Ga2Al3B3O12 (No. 14) by r2SCAN => B0 219 GPa
GdOs2Si2 (No. 139) by r2SCAN => B0 171 GPa
Ti2GeC MAX phase by HSEsol => B0 183 GPa [expt.: bulk modulus 211 GPa (MAX phase)]
LaTa2O6 (No. 12) by r2SCAN+rVV10 => B0 140 GPa
LaCu2InO4 (P-3m1) by r2SCAN => B0 115 GPa
LaY2O4 (No. 63), at the lattice parameters of LaSc2O4 by SevenNet-0 (machine-learned potential) => B0 216 GPa
La2ScZrO (P4/mmm) by r2SCAN => B0 66 GPa
Cu2AuGeTe4 (No. 121) by r2SCAN+rVV10 => B0 62 GPa
C4H16Mn2N2O14P2 (No. 14) by r2SCAN+U+rVV10 => B0 36 GPa
SrRhGa3 (No. 194) by r2SCAN => B0 75 GPa
SrPdPb3 (No. 107) by PET-OMat-S (machine-learned potential) => B0 43 GPa
NbRh3 (Pm-3m) by vdW-DF-cx => B0 279 GPa
La4ZnTe3 (Cmmm) by r2SCAN+rVV10 => B0 56 GPa
Nb4Cr2Si5 (No. 72) by r2SCAN => B0 174 GPa
Nb2BAs (No. 194) by r2SCAN => B0 199 GPa
Mg4ZrAg5 (No. 123) by PBEsol => B0 80 GPa
YCoRuSi2 (No. 119) by r2SCAN => B0 159 GPa
Ca2PbBr6 (No. 162) by PBEsol+D3(BJ) => B0 23 GPa
beta-Dy2B4O9 by r2SCAN => B0 168 GPa
HgBe2ZnS2Se2 (No. 35) by PBEsol => B0 74 GPa
Sc2NiS (No. 63) by r2SCAN => B0 104 GPa
Th2NbB6C3 (No. 191) by PBEsol => B0 224 GPa
Ag4In3Sn (No. 25) by r2SCAN => B0 66 GPa
Y10PN (No. 10) by PET-MAD-S 1.6 (machine-learned potential) => B0 44 GPa
CuGaBr4 (No. 82) by HSE06 => B0 5 GPa
VSnS2Se2 (No. 164) by HSE06+D3(BJ) => B0 50 GPa
Sc5Ti3N8 (No. 166) by r2SCAN => B0 243 GPa
Mn4AlSiC2 (No. 187) by r2SCAN => B0 183 GPa
ZnSc2S4 (No. 62) by r2SCAN => B0 78 GPa
NaSr3SbO6 (No. 167) by r2SCAN => B0 99 GPa
Y2CuSi (No. 38) by r2SCAN => B0 78 GPa
Zr2MoAu (No. 123) by PET-MAD-S 1.6 (machine-learned potential) => B0 120 GPa